We ran GGA-PBEsol on NaLi2LaP2 in P-3m1 and found that its lowest zone-center optical phonon frequency (negative if imaginary) is 117.2 1/cm.
When SrAu2Cd in R-3m is calculated with SevenNet-0 (machine-learned potential), the lowest zone-center optical phonon frequency (negative if imaginary) is 44.63 1/cm.